Crystal  Symmetry  Functional  Result
CdBeGeSO$_{3}$  P1  HSE06  cell volume (7 atoms) 100.3 Å³
ScBi$_{2}$FeO$_{6}$ (scandium bismuth iron oxide)  R3  PBE  cell volume (hexagonal axes, Z = 3) 407.3 Å³; volume per atom 13.58 Å³